DFT results

Crystal, Space group, Method, Result
Ni₄PtPdMn₄, "P4/m, No. 83", LDA, cell volume V 118.6 Å³; number of atoms in the cell 10
AlSi₆, "C2/c, No. 15", r²SCAN, cell volume V 2761 Å³; number of formula units Z 20
cubic perovskite CsCaBr3, Pm-3m, r²SCAN, cell volume V 186.6 Å³; number of formula units Z 1
VSSe, "Cm, No. 8", rev-vdW-DF2, cell volume V 220.4 Å³; number of atoms in the cell 12; volume per atom 18.37 Å³
SnV2Cl6, C2/m, r²SCAN+U+rVV10, cell volume V (18 atoms) 441.9 Å³
BaNiO2, Cmcm, r²SCAN+rVV10, cell volume V (Z = 4) 246.9 Å³; volume per atom 15.43 Å³
Tm3InO, Pm-3m, r²SCAN+rVV10, cell volume V (5 atoms) 100.2 Å³
Cu₃WTi₄, "P4/mmm, No. 123", r²SCAN, cell volume V (8 atoms) 119.1 Å³; volume per atom 14.88 Å³
In₄ZnSb₄S, "R3m, No. 160", AM05, "cell volume V (hexagonal axes, Z = 3) 967.5 Å³"
Co₂Y₃Si₄, "C2/m, No. 12", r²SCAN, cell volume V 318.6 Å³; number of formula units Z 2
Al₃Ir₄Mg, "Cmmm, No. 65", r²SCAN, cell volume V 218.2 Å³; number of atoms in the cell 16
gamma-Co₂SiO₄, -, r²SCAN+U, cell volume V (Z = 8) 541.5 Å³